We ran r²SCAN on CsZnAgS₂ (No. 67) and found that its cell volume is 531.3 Å³, its number of atoms in the cell is 20 and its volume per atom is 26.56 Å³. We ran GGA-PBEsol on Hf4N3 (R3m) and found that its cell volume (hexagonal axes) is 272.8 Å³ and its number of atoms in the cell is 21.